Computed values

orthorhombic Ca2Rh3Sn5 (Cmc2_1) by DFT-r2SCAN -> atomic volume 21.2 Å³ per atom
tetragonal CaZr2Ru2 (I4/mmm) by DFT-r2SCAN -> atomic volume 22.0 Å³ per atom